Computed values

- BaMgTiF7 (P21/c): hybrid DFT (HSE06) maximum absolute local magnetic moment on Ti (atomic-sphere integration) 0.70 Bohr magnetons
- Na5Co2O5 (C2/c): hybrid DFT (HSE06) maximum absolute local magnetic moment on Co (atomic-sphere integration) 2.80 Bohr magnetons, maximum absolute local magnetic moment on O (atomic-sphere integration) 0.30 Bohr magnetons
- LaCu2O4 (I41/a): hybrid DFT (HSE06) maximum absolute local magnetic moment on Cu (atomic-sphere integration) 0.70 Bohr magnetons
- SnMn3Br8 (R-3m, rhombohedral): hybrid DFT (HSE06) maximum absolute local magnetic moment on Mn (atomic-sphere integration) 4.58 Bohr magnetons